Computed values

Calculations on rhombohedral Y₈P₃Te₃Se (#166) with r²SCAN+rVV10 yield an energy above hull of 53 meV/atom, a cohesive energy of 5.40 eV/atom, a states at Fermi level of 0.38 per eV per atom, an unenhanced Sommerfeld coefficient of 13.5 mJ/(mol K²), a density of 5.27 g/cm³ and a formation energy with spin-orbit coupling of -1.691 eV/atom. With r²SCAN+rVV10, we obtain for rhombohedral La₂FeCo (#160) an energy above hull of 179 meV/atom, a cohesive energy of 4.52 eV/atom, a states at Fermi level of 0.65 per eV per atom, an unenhanced Sommerfeld coefficient of 6.08 mJ/(mol K²) and a density of 6.29 g/cm³. Calculations on Sc2Co2Cu (P4/mbm) with r2SCAN yield an energy above hull of 174 meV/atom, a cohesive energy of 4.39 eV/atom, a states at Fermi level of 0.65 per eV per atom, an unenhanced Sommerfeld coefficient of 7.60 mJ/(mol K²) and a density of 5.83 g/cm³. Calculations on monoclinic Ba₃LaPt₂O₉ (#15) with r2SCAN yield an energy above hull of 1 meV/atom, a cohesive energy of 5.32 eV/atom, a states at Fermi level of 0.40 per eV per atom, an unenhanced Sommerfeld coefficient of 14.2 mJ/(mol K²), a density of 7.62 g/cm³ and a formation energy with spin-orbit coupling of -2.214 eV/atom. With r2SCAN, we obtain for tetragonal BaSrAl (#107) an energy above hull of 78 meV/atom, a cohesive energy of 2.58 eV/atom, a states at Fermi level of 0.68 per eV per atom, an unenhanced Sommerfeld coefficient of 4.77 mJ/(mol K²) and a density of 3.30 g/cm³. With r2SCAN, we obtain for cubic Ti₃Rh (#223) an energy above hull of 64 meV/atom, a cohesive energy of 5.31 eV/atom, a states at Fermi level of 0.96 per eV per atom, an unenhanced Sommerfeld coefficient of 9.04 mJ/(mol K²) and a density of 6.51 g/cm³. With r2SCAN, we obtain for tetragonal YScAs₂ (#123) an energy above hull of 48 meV/atom, a cohesive energy of 5.13 eV/atom, a states at Fermi level of 0.09 per eV per atom, an unenhanced Sommerfeld coefficient of 0.80 mJ/(mol K²) and a density of 5.18 g/cm³. With r2SCAN, we obtain for orthorhombic V₂Fe₃Ni₃ (#47) an energy above hull of 46 meV/atom, a cohesive energy of 4.78 eV/atom, a states at Fermi level of 0.54 per eV per atom, an unenhanced Sommerfeld coefficient of 10.08 mJ/(mol K²) and a density of 8.08 g/cm³. Calculations on Mn2Ge (I4/mmm) with r2SCAN yield an energy above hull of 25 meV/atom, a cohesive energy of 3.60 eV/atom, a states at Fermi level of 0.51 per eV per atom, an unenhanced Sommerfeld coefficient of 3.60 mJ/(mol K²) and a density of 6.82 g/cm³. Calculations on orthorhombic Sc₂PtS (#63) with r2SCAN yield an energy above hull of 28 meV/atom, a cohesive energy of 5.87 eV/atom, a states at Fermi level of 0.51 per eV per atom, an unenhanced Sommerfeld coefficient of 4.76 mJ/(mol K²), a density of 7.13 g/cm³ and a formation energy with spin-orbit coupling of -1.687 eV/atom. With r2SCAN, we obtain for orthorhombic Ir₂In₃ (#71) an energy above hull of 43 meV/atom, a cohesive energy of 4.50 eV/atom, a states at Fermi level of 0.39 per eV per atom, an unenhanced Sommerfeld coefficient of 4.65 mJ/(mol K²), a density of 12.69 g/cm³ and a formation energy with spin-orbit coupling of -0.192 eV/atom. Calculations on TaNb5Ru6 (Cmmm) with r2SCAN yield an energy above hull of 68 meV/atom, a cohesive energy of 6.76 eV/atom, a states at Fermi level of 0.88 per eV per atom, an unenhanced Sommerfeld coefficient of 24.8 mJ/(mol K²), a density of 10.93 g/cm³ and a formation energy with spin-orbit coupling of -0.269 eV/atom. Calculations on LaCoNiP2 (I-4m2) with r2SCAN yield an energy above hull of 10 meV/atom, a cohesive energy of 5.05 eV/atom, a states at Fermi level of 0.42 per eV per atom, an unenhanced Sommerfeld coefficient of 4.95 mJ/(mol K²) and a density of 6.56 g/cm³. With r2SCAN, we obtain for rhombohedral Sc₂NiZn₃ (#166) an energy above hull of 37 meV/atom, a cohesive energy of 3.26 eV/atom, a states at Fermi level of 0.62 per eV per atom, an unenhanced Sommerfeld coefficient of 8.70 mJ/(mol K²) and a density of 6.09 g/cm³. Calculations on tetragonal Ti₅Mn₄Co (#123) with r2SCAN yield an energy above hull of 6 meV/atom, a cohesive energy of 4.29 eV/atom, a states at Fermi level of 0.72 per eV per atom, an unenhanced Sommerfeld coefficient of 17.0 mJ/(mol K²) and a density of 6.40 g/cm³. With r2SCAN, we obtain for rhombohedral Zr₃Fe₈Al (#160) an energy above hull of 13 meV/atom, a cohesive energy of 5.03 eV/atom, a states at Fermi level of 0.47 per eV per atom, an unenhanced Sommerfeld coefficient of 13.3 mJ/(mol K²) and a density of 7.23 g/cm³. With r2SCAN, we obtain for monoclinic Sc₆As₃SeS₂ (#12) an energy above hull of 12 meV/atom, a cohesive energy of 5.26 eV/atom, a states at Fermi level of 0.38 per eV per atom, an unenhanced Sommerfeld coefficient of 10.8 mJ/(mol K²) and a density of 4.50 g/cm³. Calculations on Sc4CoIr (C2/c) with r2SCAN yield an energy above hull of 79 meV/atom, a cohesive energy of 5.15 eV/atom, a states at Fermi level of 0.63 per eV per atom, an unenhanced Sommerfeld coefficient of 8.94 mJ/(mol K²), a density of 6.07 g/cm³ and a formation energy with spin-orbit coupling of -0.483 eV/atom. With r²SCAN+rVV10, we obtain for monoclinic Hg₃SeS₂ (#9) an energy above hull of 38 meV/atom, a cohesive energy of 2.05 eV/atom, a states at Fermi level of 0.005 per eV per atom, an unenhanced Sommerfeld coefficient of 0.072 mJ/(mol K²), a density of 7.73 g/cm³ and a formation energy with spin-orbit coupling of -0.219 eV/atom. With r2SCAN, we obtain for tetragonal Ti₂FeAl (#123) an energy above hull of 21 meV/atom, a cohesive energy of 4.72 eV/atom, a states at Fermi level of 0.62 per eV per atom, an unenhanced Sommerfeld coefficient of 5.80 mJ/(mol K²) and a density of 4.99 g/cm³. With r2SCAN, we obtain for Nb3Ru (P4/mmm) an energy above hull of 0.0 meV/atom, a cohesive energy of 6.65 eV/atom, a states at Fermi level of 0.47 per eV per atom, an unenhanced Sommerfeld coefficient of 4.44 mJ/(mol K²) and a density of 9.44 g/cm³. With r2SCAN, we obtain for rhombohedral Zr₂SnP (#160) an energy above hull of 66 meV/atom, a cohesive energy of 5.55 eV/atom, a states at Fermi level of 0.46 per eV per atom, an unenhanced Sommerfeld coefficient of 4.36 mJ/(mol K²), a density of 6.50 g/cm³ and a formation energy with spin-orbit coupling of -1.040 eV/atom. Calculations on monoclinic Pd₅Sb (#12) with r2SCAN yield an energy above hull of 0.0 meV/atom, a cohesive energy of 4.16 eV/atom, a states at Fermi level of 0.47 per eV per atom, an unenhanced Sommerfeld coefficient of 6.66 mJ/(mol K²), a density of 11.38 g/cm³ and a formation energy with spin-orbit coupling of -0.309 eV/atom. Calculations on tetragonal Sc₂Rh (#140) with r2SCAN yield an energy above hull of 29 meV/atom, a cohesive energy of 5.21 eV/atom, a states at Fermi level of 1.01 per eV per atom, an unenhanced Sommerfeld coefficient of 7.11 mJ/(mol K²) and a density of 5.34 g/cm³.